Crystal	Symmetry	Case	Theory	E$_{ZPL}$ (electron capture, initial charge 0) [eV]	E$_{rel}$ (e⁻ capture at q = 0) [eV]	Mean phonon energy of the q → q − 1 electron-capture transition with q = 0 [meV]	Lower bound on the HR factor for electron capture at charge 0	Classical barrier for nonradiative electron capture in the 0 charge state [eV]	Luminescence band maximum for radiative capture of an electron by the defect with charge 0 [eV]
tetragonal La$_{4}$Si$_{2}$O$_{7}$Se$_{3}$	I4$_{1}$/amd, no. 141	substitutional vanadium impurity at the lanthanum site, Wyckoff position 16h (0, 0.01, 0.33)	r2SCAN with HSE06 band edges	2.28	0.67	43	15.6	0.98	1.62